Computed values

Ca2MgSe3 (Immm)
functional: DFT (r2SCAN)
hole Fröhlich coupling constant: 2.41
E_bind of the hole polaron: 68 meV
effective mass of the hole polaron: 1.1 m₀
average ħω_LO: 27 meV

VAg3Se3S (#160)
functional: r2SCAN+rVV10 and r2SCAN
hole Fröhlich coupling constant: 0.291
E_bind of the hole polaron: 6.5 meV
effective mass of the hole polaron: 0.69 m₀
average ħω_LO: 22 meV

ordered CuIn0.5Al0.5Te2 (#121)
functional: r2SCAN+rVV10 and r2SCAN
hole Fröhlich coupling constant: 0.270
E_bind of the hole polaron: 6.4 meV
average ħω_LO: 24 meV

Sr6Te5Se (C2/m)
functional: r2SCAN+rVV10 and r2SCAN
hole Fröhlich coupling constant: 1.76
E_bind of the hole polaron: 38 meV
effective mass of the hole polaron: 0.84 m₀
average ħω_LO: 21 meV

chalcopyrite GaAs0.5P0.5 (#122)
functional: DFT (r2SCAN)
hole Fröhlich coupling constant: 0.189
E_bind of the hole polaron: 8.1 meV
effective mass of the hole polaron: 0.39 m₀
average ħω_LO: 42 meV